Calculations on apatite-type Sr5CuV3O13 (P63/m) with r2SCAN yield a unit cell volume of 656.9 Å³ and a number of formula units Z of 2. Calculations on Ni8Te (I4/mmm) with r2SCAN+rVV10 yield a unit cell volume (18 atoms) of 204.5 Å³.